Crystal & Space group & System & Theory & Average nearest-neighbor outward relaxation at the defect site [Å] & Largest displacement of a host atom [Å] \\
\hline
tetragonal Pd$_6$NiAg & P4/mmm, No. 123 & neutral palladium vacancy (next to 4 Ni and 8 Pd), periodic cell with 32 atoms & r²SCAN & -0.067 & 0.105 \\
monoclinic BaAu$_8$Cu$_4$ & C2/m, No. 12 & neutral gold vacancy (14-fold site), periodic cell with 26 atoms & r²SCAN & -0.021 & 0.131 \\
tetragonal Ba$_2$CaCu$_2$ZnO$_6$ & P4/mmm, No. 123 & neutral oxygen vacancy (5-fold site), periodic cell with 48 atoms & r²SCAN & -0.013 & 0.083 \\
tetragonal RuCuCo$_2$Al$_4$ & I4/mmm, No. 139 & neutral ruthenium vacancy, periodic cell with 32 atoms & r²SCAN & 0.000 & 0.034 \\
orthorhombic ditantalum pentoxide & Cmcm, No. 63 & neutral tantalum vacancy, periodic cell with 42 atoms & r²SCAN & -0.066 & 1.419 \\
CsRbLi4Sb2 & Pmm2 & neutral Sb vacancy (site 2 of 2), 32-atom cell & r²SCAN & 0.035 & 0.342 \\